InTe (R3m)
functional: an independent-particle absorption spectrum (r²SCAN+rVV10, shifted to HSE06's gap)
computed absorption onset relative to the band gap: 0.25 eV
optical anisotropy Δn (589 nm): 0.078
real part of the complex refractive index at 589 nm: 3.48